First-principles data

| crystal | space group | method | result |
|---|---|---|---|
| HKNaP | P3m1 | DFT (LDA) | volume of the unit cell (4 atoms) 83.50 Å³; volume per atom 20.87 Å³ |
| Pb2CdCl6 | I4/mmm | DFT-PBE | unit cell volume (Z = 2) 508.7 Å³ |
| BaO12Ru2SrTe2 | C2 | DFT-PBEsol | volume of the conventional unit cell (36 atoms) 529.1 Å³ |
| LaYBi2 | C2/m | HISS | volume of the unit cell (8 atoms) 271.5 Å³ |